Q: What does r²SCAN+rVV10 give for RbPaOCl4 in C2/m?
A: The 2p orbital population per O atom (occupied states) is 4.4, the O 2p-band center vs. VBM (occupied states) is -2.42 eV, the 3p orbital population per Cl atom (occupied states) is 5.3 and the Cl 3p-band center vs. VBM (occupied states) is -1.04 eV.

Q: What does r2SCAN give for Al1 B2 N3 in P3m1?
A: The unit-cell parameter a is 2.752 angstrom, the unit-cell edge length c is 6.763 angstrom, the ρ is 3.392 g/cc, the mean NN distance is 1.593 angstrom, the shortest B–X distance (X in the first shell) is 1.522 angstrom and the largest B–ligand distance in the first coordination shell is 1.677 angstrom.

Task: estimate the r²SCAN with HSE06 band edges result for the Al_Ge defect in barium fluorogermanate in R-3m (remark: further charges may be stable).
Answer: emission FWHM at 300 K for electron capture in charge state 0 1.02 eV

Task: estimate the PBE0 result for the C_O-F_i complex in monoclinic hafnium(IV) oxide (remark: the host may rearrange around C_O–F_i(-1); C_O–F_i can rearrange into a lower defect).
Answer: (-/0) thermodynamic transition level above the valence band edge 3.83 eV and (3-/-) thermodynamic transition level above the valence band edge 4.13 eV

Task: estimate the r2SCAN result for Ru5 Ta6 Ti1 in Cmmm.
Answer: average volume per atom 16 Å^3/atom

Q: What does r2SCAN give for Ir5 Sc4 Zr1 in P4/mmm?
A: The mean Bader basin volume V_Bader of Sc is 9.5 Å3, the mean Bader basin volume V_Bader of Zr is 12.3 Å3 and the mean Bader basin volume V_Bader of Ir is 23.6 Å3.

Q: What does r2SCAN give for PbUSiO6·H2O in P21/c?
A: The 2p orbital population per O atom (occupied states) is 4.8 and the O 2p-band center vs. VBM (occupied states) is -2.71 eV.

Q: What does r²SCAN+rVV10 give for PbFCl-type lanthanum sulfofluoride?
A: The enthalpy of formation is -3.5 eV atom⁻¹.